DFT results

crystal; space group; theory; ΔE_hull [meV atom⁻¹]; cohesive energy E_c [eV/atom]; DOS at the Fermi level [per eV per atom]; band-structure Sommerfeld coefficient γ_band [mJ/(mol K²)]; mass per unit volume [g/cm^3]
tetragonal Pd₁₄GaAl; P4/mmm, #123; DFT-r2SCAN; 16; 4.28; 0.98; 37.0; 11.18